Calculated properties

| Formula | Symmetry | Theory | Remark | Result |
|---|---|---|---|---|
| LuSF | P4/nmm, No. 129 | PBE | - | conventional cell volume (Z = 2) 93.96 Å³ |
| Mg4ZnO5 | R-3m | AM05 | - | unit-cell volume (hexagonal axes) 283.5 Å³; number of atoms in the cell 30; volume per atom 9.451 Å³ |
| AuAlAt4 | I-4, No. 82 | r2SCAN+rVV10 | - | cell volume V (Z = 2) 482.5 Å³ |
| rubidium magnesium silver telluride (RbMgAgTe2) | Cmme, No. 67 | PBEsol | - | unit cell volume 661.5 Å³; number of atoms in the cell 20; volume per atom 33.08 Å³ |
| SiGe | P63/mmc, No. 194 | RPBE | - | conventional cell volume 74.99 Å³; number of formula units Z 2; volume per atom 18.75 Å³ |
| Pb3SSe2 | P21/m, No. 11 | SevenNet-0 (machine-learned potential) | - | unit cell volume (Z = 2) 348.9 Å³; volume per atom 29.07 Å³ |
| W-Cu compound WCu4 | R-3m, No. 166 | PBEsol | - | volume of the conventional unit cell (hexagonal axes) 188.2 Å³; number of formula units Z 3; volume per atom 12.55 Å³ |
| CrVO3(OH) | Pm, No. 6 | r2SCAN+U+rVV10 | - | unit-cell volume 61.25 Å³; number of formula units Z 1 |
| Ca-La-Ru-Be compound CaLaRu4Be4 | P4/mmm, No. 123 | r2SCAN+rVV10 | - | conventional cell volume (Z = 1) 158.1 Å³; volume per atom 15.81 Å³ |
| calcium dioxide (CaO2) | Immm, No. 71 | AM05 | - | unit cell volume (Z = 2) 76.29 Å³ |
| magnesium hafnium hydride (MgHfH6) | Pm-3, No. 200 | PBE | - | unit cell volume 54.48 Å³; number of formula units Z 1 |
| Co-Li compound CoLi7 | Fm-3m, No. 225 | PBEsol | not the ground state | volume of the conventional unit cell 509.0 Å³; number of formula units Z 4 |
| InGaAsBi | Pmm2, No. 25 | PBE | - | unit cell volume 125.9 Å³; number of atoms in the cell 4 |
| Cu8Ga7SbO16 | C2/m | PBEsol | - | unit cell volume 732.8 Å³; number of formula units Z 2 |
| rubidium silver copper fluoride (Rb2AgCuF6) | P4/mbm, No. 127 | r²SCAN | - | unit cell volume 309.6 Å³; number of atoms in the cell 20 |
| Ge2Bi2Se2Te3 | Cm | PET-OMat-S (machine-learned potential) | - | unit-cell volume (Z = 2) 571.6 Å³ |
| scandium aluminum gallium nitride (Sc5AlGaN7) | R3m, No. 160 | MACE-MPA-0 (machine-learned potential) | - | volume of the conventional unit cell (hexagonal axes) 454.0 Å³; number of formula units Z 3; volume per atom 10.81 Å³ |
| Sn3PtS2Se6 | P2/m, No. 10 | HSE06+D3 | - | conventional cell volume 294.9 Å³; number of formula units Z 1 |
| strontium palladium silicide (SrPd2Si2) | I4/mmm, No. 139 | rev-vdW-DF2 | - | cell volume V (10 atoms) 186.5 Å³; volume per atom 18.65 Å³ |
| Mn3SO6 | R3, No. 146 | PET-OMat-S (machine-learned potential) | - | unit-cell volume (hexagonal axes, 30 atoms) 315.1 Å³ |
| Y-Ti-Al compound YTi2Al6 | P6/mmm, No. 191 | r²SCAN | - | cell volume (Z = 1) 157.6 Å³ |
| manganese germanide (Mn3Ge) | R-3m, No. 166 | HSE06 | doubtful | unit cell volume (hexagonal axes) 203.8 Å³; number of formula units Z 3 |
| PtInSi2 | P4/nmm | r²SCAN | - | unit cell volume 139.7 Å³; number of formula units Z 2 |
| ruthenium oxide (RuO2) | P42/mnm, No. 136 | LDA | - | cell volume V (6 atoms) 60.41 Å³ |
| Mn-Fe-Pt-Pd compound MnFe2PtPd2 | P4mm, No. 99 | MACE-MPA-0 (machine-learned potential) | - | conventional cell volume (Z = 1) 86.35 Å³ |
| PbSi4C5 | R3m, No. 160 | GFN1-xTB (tight binding) | - | conventional cell volume (hexagonal axes, 30 atoms) 369.7 Å³ |
| hafnium disilicide (HfSi2) | Fddd, No. 70 | PBE | - | cell volume V 389.5 Å³; number of formula units Z 8 |
| Co-Ag-Cu compound Co6AgCu | C2/m, No. 12 | EAM (force field) | - | conventional cell volume 193.7 Å³; number of atoms in the cell 16 |
| Ga8Sb7P | F-43m, No. 216 | r2SCAN+D3(BJ)-ATM | - | unit cell volume 1749 Å³; number of formula units Z 4; volume per atom 27.33 Å³ |
| BaSrCd2Cr4O16 | P-4m2, No. 115 | PET-MAD-S 1.6 (machine-learned potential) | - | volume of the conventional unit cell 354.5 Å³; number of atoms in the cell 24; volume per atom 14.77 Å³ |
| cubic strontium zirconium oxide | Pm-3m, No. 221 | TPSS | - | cell volume V 72.21 Å³; number of atoms in the cell 5 |
| barium palladium selenide (Ba3PdSe4) | Pmmm, No. 47 | r2SCAN+rVV10 | - | unit-cell volume 252.6 Å³; number of formula units Z 1 |